| Compound | Space group | System | Theory | Remark | γ_surf [J m-2] |
|---|---|---|---|---|---|
| C2Li (21-30) surface | #191 | - | r2SCAN | perhaps lowered by a distortion | 0.26 |
| AlHfNiPd (11-20) surface | #187 | 10.4 Å film | PET-OMat-S (machine-learned potential) | - | 1.79 |
| GaO2V (11-20) surface | #166 | 6.9 Å film | r2SCAN | - | 1.26 |
| InAlN2 | Pna21 | (320) surface | r2SCAN | - | 1.93 |
| RbSn2Tl2 (001) surface | #139 | - | r²SCAN+rVV10 | - | 0.54 |
| AgF4K2 (10-1) surface | #14 | - | r2SCAN | - | 0.28 |
| MgNiSc (021) surface | #63 | top layer Sc, then MgNi | r2SCAN | - | 1.40 |
| AlIr2W (110) surface | #123 | 10.0 Å film | SCAN+rVV10 | doubtful: it includes the strain energy of another functional's geometry | 3.60 |